Computed values

amorphous InGaZnO4, Co substituting for Ga (CoGa), averaged over sites by HSE06 hybrid DFT (remark: this method missed its lab check; a learned potential made the glass) => vertical charge transition level above the VBM, charge +1 to 0 1.78 eV, vertical trap depth below the conduction band edge for q = +1 → 0 0.91 eV, vertical charge transition level above the VBM, charge 0 to +1 0.08 eV, vertical trap depth below the conduction band edge for q = 0 → +1 2.65 eV, vertical charge transition level above the VBM, charge -1 to 0 1.12 eV, vertical trap depth below the conduction band edge for q = -1 → 0 1.57 eV